Calculated properties

Formula; Symmetry; Functional; Remark; Result; expt.
monoclinic FrLi3I4; Pm; r²SCAN+rVV10; -; "energy above hull 8 meV/atom; density 4.29 g/cm³; formation energy with spin-orbit coupling -1.439 eV/atom"; -
rhombohedral Ra2CuO2Br; R-3m; r²SCAN+rVV10; -; "energy above hull 0.0 meV/atom; cohesive energy 4.60 eV/atom; density 6.24 g/cm³; formation energy with spin-orbit coupling -2.157 eV/atom"; -
rhombohedral C12H24N3O12Sm; R3; r²SCAN+rVV10; 4f levels left out; "energy above hull 89 meV/atom; density 2.09 g/cm³"; -
monoclinic KScI4; C2/c; r²SCAN+rVV10; -; "energy above hull 61 meV/atom; cohesive energy 3.29 eV/atom; density 3.32 g/cm³; formation energy with spin-orbit coupling -1.444 eV/atom"; -
monoclinic BaCuPaS4; P21/m; r²SCAN; -; "energy above hull 0.0 meV/atom; cohesive energy 5.16 eV/atom; density 5.72 g/cm³; formation energy with spin-orbit coupling -1.719 eV/atom"; -
triclinic Tl4H4Te2O10·10H2O; P-1; r²SCAN+rVV10; -; "energy above hull 5 meV/atom; cohesive energy 3.61 eV/atom; density 4.63 g/cm³; formation energy with spin-orbit coupling -1.039 eV/atom"; -
rhombohedral Mo3Se3I; R-3; r²SCAN; -; "energy above hull 0.0 meV/atom; cohesive energy 4.26 eV/atom; density 6.63 g/cm³; formation energy with spin-orbit coupling -0.582 eV/atom"; -
Tl2BaNbBr8; P2/m; r²SCAN+rVV10; -; "energy above hull 93 meV/atom; cohesive energy 3.45 eV/atom; density 5.00 g/cm³; formation energy with spin-orbit coupling -1.295 eV/atom"; -
triclinic NaAuSiH6; P1; r²SCAN+rVV10; -; "energy above hull 72 meV/atom; cohesive energy 2.67 eV/atom; density 3.31 g/cm³; formation energy with spin-orbit coupling -0.026 eV/atom"; -
triclinic MnH2I5; P1; r²SCAN+U+rVV10; -; "energy above hull 111 meV/atom; density 4.64 g/cm³; formation energy with spin-orbit coupling -0.201 eV/atom"; -
cubic Ba2RuH6; Fm-3m; r²SCAN; -; "energy above hull 0.0 meV/atom; cohesive energy 3.38 eV/atom; density 4.89 g/cm³"; -
Ag3AuSeS; I213; r²SCAN; -; "energy above hull 5 meV/atom; cohesive energy 3.06 eV/atom; density 8.64 g/cm³; formation energy with spin-orbit coupling -0.131 eV/atom"; -
rhombohedral Yb2MgOsO6; R-3; r²SCAN; -; "energy above hull 50 meV/atom; cohesive energy 5.71 eV/atom; density 9.39 g/cm³; formation energy with spin-orbit coupling -2.636 eV/atom"; -
monoclinic PtGeS4; P2/m; r²SCAN+rVV10; -; "energy above hull 13 meV/atom; cohesive energy 4.18 eV/atom; density 5.63 g/cm³; formation energy with spin-orbit coupling -0.431 eV/atom"; -
triclinic BaAg2MnBr8; P-1; r²SCAN+U+rVV10; -; "energy above hull 63 meV/atom; density 4.85 g/cm³"; -
orthorhombic ZnScCrO4; Imma; r²SCAN+U; -; "energy above hull 35 meV/atom; density 4.86 g/cm³"; -
trigonal NaTlSrF6; P-31c; r²SCAN; -; "energy above hull 52 meV/atom; cohesive energy 4.09 eV/atom; density 4.79 g/cm³; formation energy with spin-orbit coupling -2.940 eV/atom"; -
MgV2(PO4)2; C2/c; r²SCAN+U; -; "energy above hull 67 meV/atom; density 3.57 g/cm³"; -
C9H17B9FeO2; P-1; r²SCAN+rVV10; -; "energy above hull 280 meV/atom; cohesive energy 4.78 eV/atom; density 1.47 g/cm³"; -
monoclinic BiZnO2I; P21/m; r²SCAN+rVV10; -; "energy above hull 79 meV/atom; cohesive energy 3.52 eV/atom; density 6.84 g/cm³; formation energy with spin-orbit coupling -1.157 eV/atom"; -
FeScIn2O6; R3; r²SCAN+U; -; "energy above hull 55 meV/atom; density 6.00 g/cm³"; -
monoclinic Ag2CuP2O7; C2/c; r²SCAN; -; "energy above hull 0.0 meV/atom; cohesive energy 4.63 eV/atom; density 4.67 g/cm³"; -
orthorhombic BaIBr; Pnma; r²SCAN+rVV10; -; "energy above hull 0.0 meV/atom; cohesive energy 4.09 eV/atom; density 5.16 g/cm³; formation energy with spin-orbit coupling -2.361 eV/atom"; BaIBr (Pnma): density 5.2 g/cm³ (single crystal, Eu-doped)
rhombohedral Na2PbHgBr6; R3; r²SCAN+rVV10; -; "energy above hull 43 meV/atom; cohesive energy 2.66 eV/atom; density 5.05 g/cm³; formation energy with spin-orbit coupling -1.124 eV/atom"; -